DFT results

Compound  Symmetry  Functional  CIELAB lightness  CIELAB a*  Yellowness (b*)  C* (CIELAB color)
tetragonal Pd<sub>4</sub>CuAl<sub>5</sub>  No. 123  r2SCAN meta-GGA  72  17  1  17
tetragonal ScPtCuAu  No. 119  r2SCAN meta-GGA  80  -3  4  5
tetragonal La<sub>2</sub>BiNF  No. 119  r2SCAN meta-GGA  49  3  -15  16
tetragonal CuAuO<sub>2</sub>  No. 98  r2SCAN meta-GGA  53  -7  -10  12
tetragonal Y<sub>2</sub>ScZrO  No. 123  r2SCAN meta-GGA  75  3  3  4
tetragonal Ru<sub>2</sub>GaAl  No. 123  r2SCAN meta-GGA  60  18  -15  24
orthorhombic Sn<sub>3</sub>SbTe<sub>2</sub>  No. 71  r2SCAN+rVV10  89  1  -2  3
Pt6SnSb  P4/mmm  r2SCAN meta-GGA  82  -4  1  5
cubic VMnIrZn  No. 216  r2SCAN meta-GGA  76  -3  0.00  3
Sr2AgSn6  Amm2  r2SCAN meta-GGA  83  1  5  6
cubic Hg<sub>3</sub>CdTe<sub>4</sub>  No. 215  r2SCAN+rVV10  68  1  9  9
Ca3InAs2N  Immm  r2SCAN meta-GGA  64  1  -10  10
orthorhombic CaMgPt<sub>2</sub>  No. 47  r2SCAN meta-GGA  86  0.00  6  6
MnCoRhGe  F-43m  r2SCAN meta-GGA  74  -6  -4  7
hexagonal Ti<sub>4</sub>HgCdN<sub>2</sub>  No. 187  r2SCAN meta-GGA  78  -3  3  4
cubic La<sub>6</sub>Sn<sub>2</sub>NF  No. 225  r2SCAN+rVV10  75  2  5  5
trigonal BaAg<sub>3</sub>Sb<sub>2</sub>  No. 164  r2SCAN+rVV10  68  -3  -2  4
LaAg2Bi2  Cmcm  r2SCAN+rVV10  76  1  -2  2
hexagonal Y<sub>3</sub>Mg<sub>3</sub>Pd<sub>2</sub>Ag  No. 189  r2SCAN meta-GGA  83  -1  9  9
orthorhombic YSc<sub>2</sub>Cu<sub>4</sub>Si<sub>4</sub>  No. 71  r2SCAN meta-GGA  76  0.00  1  1
tetragonal Rh<sub>4</sub>AgGa<sub>5</sub>  No. 123  r2SCAN meta-GGA  78  2  7  7
orthorhombic Pd<sub>2</sub>InSi  No. 59  r2SCAN meta-GGA  79  -1  -1  2
tetragonal Ba<sub>2</sub>Ag<sub>3</sub>Zn<sub>4</sub>Al  No. 115  r2SCAN meta-GGA  86  0.00  4  4
tetragonal Ca<sub>2</sub>Au<sub>3</sub>Ga<sub>4</sub>Sn  No. 115  r2SCAN meta-GGA  80  -3  3  4